PET-MAD-S 1.6+D3(BJ) (machine-learned potential) gives Sn3S5Te [P31m, #157] a G_H of 18.10 GPa, a Hill-averaged Young's modulus of 45.72 GPa, an elastic constant C11 of 111.3 GPa, an elastic constant C12 of 39.62 GPa, an elastic constant C13 of 11.31 GPa and an elastic constant C33 of 25.40 GPa.

r²SCAN+rVV10 gives ZrHfSe2Te2 [P2/m, #10] a G_H of 20.44 GPa, a Hill-averaged Young's modulus of 49.71 GPa and a ν_VRH of 0.216.

rev-vdW-DF2 gives ZrP2O6H2 [P-3m1, #164] a G_H of 25.49 GPa, a Hill-averaged Young's modulus of 63.14 GPa, an elastic constant C11 of 174.9 GPa, an elastic constant C12 of 54.35 GPa and an elastic constant C13 of 16.76 GPa.

GGA-PBEsol gives the magnesium aluminum selenide MgAl2Se4 [I-42m, #121] a G_H of 17.95 GPa, a Hill-averaged Young's modulus of 46.62 GPa, an elastic constant C11 of 59.43 GPa, an elastic constant C12 of 46.15 GPa and an elastic constant C13 of 24.73 GPa.

GGA-PBEsol gives the potassium gallium cobalt oxide K2GaCoO4 [Pm, #6] a G_H of 16.23 GPa, a Hill-averaged Young's modulus of 42.72 GPa, a highest Γ-point phonon frequency of the simulation cell of 675.8 cm-1, a maximum atom-resolved spin moment of 1.547 μB, a ν_VRH of 0.317 and a longitudinal sound velocity v_l (polycrystalline) of 4.328 km/s.

r²SCAN+rVV10 gives PSnF7 [P-1, #2] a G_H of 16.41 GPa, a Hill-averaged Young's modulus of 41.02 GPa and a ν_VRH of 0.250.

MACE-MPA-0 (machine-learned potential) gives the La-Cu-In compound LaCuIn [P6_3/mmc, #194] a G_H of 26.75 GPa, a Hill-averaged Young's modulus of 67.97 GPa, an elastic constant C11 of 107.0 GPa, an elastic constant C12 of 48.44 GPa, an elastic constant C13 of 32.46 GPa and an elastic constant C33 of 48.70 GPa.

SevenNet-0 (machine-learned potential) gives the Mo-Ni-Ru compound MoNiRu [P-6m2, #187] a G_H of 65.96 GPa, a Hill-averaged Young's modulus of 184.5 GPa, an elastic constant C11 of 421.6 GPa, an elastic constant C12 of 265.9 GPa, an elastic constant C13 of 209.4 GPa and an elastic constant C33 of 505.3 GPa.

PET-OMAD-S (machine-learned potential) gives Sc4AsSe4 [I4/m, #87] a G_H of 42.50 GPa, a Hill-averaged Young's modulus of 104.3 GPa, an elastic constant C11 of 137.1 GPa, an elastic constant C12 of 25.16 GPa, an elastic constant C13 of 21.79 GPa and an elastic constant C33 of 163.8 GPa.

GGA-PBEsol gives Ca5Bi2OSe [P4/mmm] a G_H of 31.91 GPa, a Hill-averaged Young's modulus of 78.66 GPa, an elastic constant C11 of 97.89 GPa, an elastic constant C12 of 24.15 GPa and an elastic constant C13 of 25.08 GPa.

GGA-PBEsol predicts that ordered GeTe0.75Se0.25 [R3m, #160] has a G_H of 31.62 GPa, a Hill-averaged Young's modulus of 76.60 GPa, an elastic constant C11 of 99.37 GPa, an elastic constant C12 of 20.20 GPa, an elastic constant C13 of 29.11 GPa and an elastic constant C33 of 54.24 GPa.

MACE-MPA-0 (machine-learned potential) predicts that the Rh-Ni compound Rh4Ni [Immm, #71] has a G_H of 121.8 GPa, a Hill-averaged Young's modulus of 317.3 GPa, a ν_VRH of 0.302, a longitudinal sound velocity v_l (polycrystalline) of 6.127 km/s, a polycrystalline transverse sound velocity of 3.263 km/s and an elastic-constant Debye temperature T_D of 454.2 K.

EAM (force field) gives the Fe-Pt-Pd compound FePt3Pd3 [Cm, #8] a G_H of 65.52 GPa, a Hill-averaged Young's modulus of 180.8 GPa, a ν_VRH of 0.379, a longitudinal sound velocity v_l (polycrystalline) of 4.587 km/s, a polycrystalline transverse sound velocity of 2.022 km/s and an elastic-constant Debye temperature T_D of 280.5 K.

PET-OMat-S (machine-learned potential) predicts that Cs2Zn2STe2 [C2/m, #12] has a G_H of 9.68 GPa, a Hill-averaged Young's modulus of 24.32 GPa, a ν_VRH of 0.257, a longitudinal sound velocity v_l (polycrystalline) of 2.542 km/s, a polycrystalline transverse sound velocity of 1.455 km/s and an elastic-constant Debye temperature T_D of 146.4 K.

MACE-MPA-0 (machine-learned potential) predicts that W3VSi8 [Cmmm] has a G_H of 173.9 GPa, a Hill-averaged Young's modulus of 429.9 GPa, a ν_VRH of 0.236, a longitudinal sound velocity v_l (polycrystalline) of 7.667 km/s, a polycrystalline transverse sound velocity of 4.507 km/s and an elastic-constant Debye temperature T_D of 626.6 K.

PET-MAD-S 1.6+D3(BJ) (machine-learned potential) predicts that the lithium tantalum ruthenium silicide LiTaRuSi [F-43m, #216] has a G_H of 88.95 GPa, a Hill-averaged Young's modulus of 231.4 GPa, an elastic constant C11 of 256.3 GPa, an elastic constant C12 of 162.3 GPa, an elastic constant C44 of 136.1 GPa and a ν_VRH of 0.301.